First-principles data

Task: estimate the DFT (r2SCAN) result for NaSb3O4Br2 (space group Amm2).
Answer: cell volume 363.2 Å³ and number of formula units Z 2